Simulation summary

crystal, space group, system, method, remark, result, expt.
CsYZnSe3, Cmcm, -, r²SCAN+rVV10, -, formation energy -1.67 eV/atom, -
ZrOS, P4/nmm, using the UOS cell parameters, HSEsol, -, calculated band gap 1.95 eV, -
vertical gallium(II) sulfide/PtTeSe heterostructure of monolayers, -, -, r²SCAN+rVV10, -, binding energy 13.4 meV/Å²; spacing 3.46 Å; interface dipole -0.130 eV, -
α-SrAl2O4, -, conduction electrons, HSE06 + SOC, -, highest power factor over relaxation time (300 K) 2.7 ×10¹⁰ W/(m K² s); highest power factor over relaxation time (600 K) 7.5 ×10¹⁰ W/(m K² s); highest power factor over relaxation time (900 K) 14 ×10¹⁰ W/(m K² s), -
RbK2PaF8, I-4m2, -, DFT-r2SCAN, -, field gradient Vzz (F) 5.05 ×10²¹ V/m²; field gradient's asymmetry (F) 0.09, -
Sc5Ge3S, P63/mcm, -, DFT-r2SCAN, -, plasma energy (a) 1.7 eV; plasma energy (c) 1.8 eV, -
B2 CsCl, -, -, revTPSS, -, elastic constant C33 33.6 GPa; elastic constant C44 7.6 GPa; elastic constant C66 7.6 GPa, "C44 = 8.17 GPa (CsCl type, single crystal, 286 K, adiabatic)"
Hf4V2In5, P2/m, -, DFT-r2SCAN, -, volume 21.2 Å³/atom, -
K2BaThO4, P2/m, -, DFT-HSE06, -, calculated band gap 4.45 eV, -
Pd6Zn5Sb, Cmmm, recoil-free γ-ray resonance absorption by antimony-121, DFT-r2SCAN, -, isomer shift against InSb (Sb) 1.51 mm/s; quadrupole coupling (Sb) 1.62 mm/s; field gradient Vzz (Sb) -3.71 ×10²¹ V/m²; field gradient's asymmetry (Sb) 0.77, -
FrOsF6, R-3m, "+2% biaxial strain parallel to (10-10), zero out-of-plane strain", DFT-PBEsol, without LO-TO splitting, highest zone-center phonon frequency 661 cm-1, -
Si3C, P-3m1, -, DFT-HSE06, -, lowest optical phonon at the zone centre (negative if imaginary) 89.25 cm⁻¹, -